Simulation summary

We ran DD-r²SCANH on KNaBeGeCl6 (R3) (under biaxial strain of +1% in the (0001) plane) and found that its calculated direct gap E_g,dir is 7.223 eV. When LiHfPtAl (F-43m) (on the lattice of LiHfPtIn) is calculated with GW (G₀W₀@HSE06), the calculated direct gap E_g,dir is 2.355 eV. When NaBaLaWO6 (F-43m) is calculated with B1WC, the calculated direct gap E_g,dir is 3.822 eV. We ran HSE06 on TiGe2C3 (P6_3mc) and found that its calculated direct gap E_g,dir is 2.497 eV. When Zn6SSeTe4 (Cm) is calculated with vdW-DF-C09, the calculated direct gap E_g,dir is 1.243 eV. When MgCuP (F-43m) is calculated with PBE0, the calculated direct gap E_g,dir is 2.523 eV. When Ca2ScTaO6 (Fm-3m) (on the lattice of Ca2ScBiO6) is calculated with GW (G₀W₀@r²SCAN), the calculated direct gap E_g,dir is 5.111 eV. We ran r²SCAN on SrGeV2O8 (C2/m) and found that its calculated direct gap E_g,dir is 3.696 eV.